Computed values

compound, space group, theory, result
triclinic calcium manganese pyrophosphate, "P1̄, no. 2", r²SCAN+U, volume of the conventional unit cell 260.5 Å³; number of formula units Z 2; volume per atom 11.84 Å³
trigonal Ti₃ReRh₂, "P3̄m1, no. 164", DFT (r2SCAN), unit cell volume (6 atoms) 88.50 Å³
rhombohedral Ag₂SnCdCl₆, "R3, no. 146", DFT (LDA), volume of the conventional unit cell (hexagonal axes) 694.6 Å³; number of formula units Z 3; volume per atom 23.15 Å³
tetragonal ScTiCo₂, "P4/mmm, no. 123", DFT (r2SCAN), unit cell volume (4 atoms) 57.63 Å³; volume per atom 14.41 Å³
trigonal Sc₅BN₆, "P3m1, no. 156", PET-OMAD-S (machine-learned potential), unit cell volume 154.5 Å³; number of formula units Z 1
hexagonal BaCaSe₂, "P6₃/mmc, no. 194", MACE-MPA-0 (machine-learned potential), volume of the conventional unit cell (8 atoms) 253.2 Å³
monoclinic NaAl₇ON₇H, "C2/m, no. 12", DFT (r2SCAN), cell volume V 710.6 Å³; number of formula units Z 4; volume per atom 10.45 Å³
cubic CaPt, "Pm3̄m, no. 221", DFT (r2SCAN), conventional cell volume 41.56 Å³; number of atoms in the cell 2; volume per atom 20.78 Å³
monoclinic BiSbTe₃, "C2/m, no. 12", PET-OMat-S+D3(BJ) (machine-learned potential), unit cell volume 660.7 Å³; number of atoms in the cell 20
Cu3Au-type ScPt₃, -, DFT (PBE), volume of the conventional unit cell (4 atoms) 64.23 Å³
Ir4HgAl3, P4/mmm, DFT (PBEsol), unit cell volume (8 atoms) 114.5 Å³; volume per atom 14.31 Å³
trigonal K₂Na₄RaBa₂O₆, "P3̄m1, no. 164", r²SCAN+rVV10, unit-cell volume 275.9 Å³; number of atoms in the cell 15
orthorhombic MgHgS₂, "Pmn2₁, no. 31", DFT (LDA), volume of the unit cell 169.1 Å³; number of formula units Z 2; volume per atom 21.13 Å³
Mn2OSe, I-42d, DFT (r2SCAN), conventional cell volume (16 atoms) 279.8 Å³
Ac2O3, C2/m, DFT (r2SCAN), unit-cell volume 740.4 Å³; number of formula units Z 8
rhombohedral CaPbTl₂Se₂Cl₂, "R3m, no. 160", r²SCAN+rVV10, "unit cell volume (hexagonal axes, 24 atoms) 722.3 Å³"
monoclinic Cu₂CdSiTe₃S, "Cm, no. 8", r²SCAN+rVV10, unit cell volume (16 atoms) 402.4 Å³
L12 La3In, Pm-3m, DFT (r2SCAN), unit cell volume 130.8 Å³; number of formula units Z 1
Pb2TiSnO6, Fm-3m, DFT (PBE), volume of the unit cell 530.4 Å³; number of atoms in the cell 40; volume per atom 13.26 Å³
tetragonal La₄InSb₂, "I4̄2d, no. 122", r²SCAN+rVV10, volume of the conventional unit cell (Z = 4) 921.5 Å³
rhombohedral Tl(OH)F₂, "R3m, no. 160", r²SCAN+rVV10, unit cell volume (hexagonal axes) 197.2 Å³; number of formula units Z 3
orthorhombic CaTi₂N₃, "Immm, no. 71", DFT (PBEsol), unit cell volume 139.6 Å³; number of formula units Z 2
monoclinic Hf₂TiS₅Se, "Cm, no. 8", r²SCAN+rVV10, cell volume (18 atoms) 394.0 Å³; volume per atom 21.89 Å³
Nb2CAl MAX phase, P63/mmc, MACE-MPA-0 (machine-learned potential), unit cell volume 118.3 Å³; number of formula units Z 2
double perovskite calcium magnesium tungstate, -, DFT (r2SCAN), unit cell volume 231.2 Å³; number of atoms in the cell 20
tetragonal EuScSb, "I4/mmm, no. 139", r²SCAN+rVV10, unit cell volume 337.3 Å³; number of formula units Z 4
tetragonal Sr₂Zn₃AlSn₄, "P4̄m2, no. 115", DFT (r2SCAN), cell volume (Z = 1) 247.7 Å³
tetragonal Ce₂IrIn₈, "P4/mmm, no. 123", DFT (PBE), volume of the conventional unit cell (11 atoms) 273.7 Å³; volume per atom 24.88 Å³
rhombohedral MgZn₄O₅, "R3̄m, no. 166", DFT (PBE), volume of the unit cell (hexagonal axes) 302.4 Å³; number of formula units Z 3; volume per atom 10.08 Å³
tetragonal Sr₂ZnGe₂OS₆, "P4̄2₁m, no. 113", DFT (r2SCAN), conventional cell volume (Z = 2) 553.5 Å³; volume per atom 23.06 Å³
half-Heusler ScPtSb, -, DFT (PBEsol), cell volume 251.6 Å³; number of formula units Z 4
tetragonal ReOBr₄, "I4/m, no. 87", r²SCAN+rVV10, cell volume V (Z = 2) 306.1 Å³